- CrN2 (chromium dinitride) [P-6m2, No. 187]: r2SCAN maximum squared thickness-shear coupling factor 4.5 %, highest e31,f under substrate clamping 1.71 C/m2, maximum piezoelectric energy-harvesting figure of merit (FOM) 15.3 GPa
- La3Gd5O12 [I212121, No. 24]: r²SCAN and HSE06 maximum squared thickness-shear coupling factor 0.0 %, highest e31,f under substrate clamping 0.02 C/m2, maximum piezoelectric energy-harvesting figure of merit (FOM) 0 GPa
- Mg4MnTe4Se [I-4]: r²SCAN+rVV10 and HSE06 maximum squared thickness-shear coupling factor 1.7 %, highest e31,f under substrate clamping 0.16 C/m2, maximum piezoelectric energy-harvesting figure of merit (FOM) 0.38 GPa
- Tm3Au3Sb4 [I-43d, No. 220]: r2SCAN maximum squared thickness-shear coupling factor 8.2 %, highest e31,f under substrate clamping 1.21 C/m2, maximum piezoelectric energy-harvesting figure of merit (FOM) 5.0 GPa
- wurtzite cadmium sulphide [P63mc, No. 186]: r²SCAN+rVV10 and r²SCAN maximum squared thickness-shear coupling factor 6.8 %, highest e31,f under substrate clamping 0.53 C/m2, maximum piezoelectric energy-harvesting figure of merit (FOM) 3.3 GPa
- Ag3VS4 [Pmn21]: r2SCAN maximum squared thickness-shear coupling factor 5.4 %, highest e31,f under substrate clamping 0.49 C/m2, maximum piezoelectric energy-harvesting figure of merit (FOM) 1.9 GPa
- YbMgNiH4 [P213]: r2SCAN maximum squared thickness-shear coupling factor 0.1 %, highest e31,f under substrate clamping 0.11 C/m2, maximum piezoelectric energy-harvesting figure of merit (FOM) 0.03 GPa
- In3AsSe3 [Cm, No. 8]: r²SCAN+rVV10 and r²SCAN maximum squared thickness-shear coupling factor 1.5 %, highest e31,f under substrate clamping 0.17 C/m2, maximum piezoelectric energy-harvesting figure of merit (FOM) 0.3 GPa
- GaPOSe3 [P1, No. 1]: r2SCAN maximum squared thickness-shear coupling factor 1.9 %, highest e31,f under substrate clamping 0.20 C/m2, maximum piezoelectric energy-harvesting figure of merit (FOM) 0.56 GPa
- La2WO6 [Pmn21]: r2SCAN maximum squared thickness-shear coupling factor 0.6 %, highest e31,f under substrate clamping 0.51 C/m2, maximum piezoelectric energy-harvesting figure of merit (FOM) 1.2 GPa
- defect chalcopyrite cobalt thiogallate: r²SCAN and PBEsol+U maximum squared thickness-shear coupling factor 0.2 %, highest e31,f under substrate clamping 0.10 C/m2, maximum piezoelectric energy-harvesting figure of merit (FOM) 0.1 GPa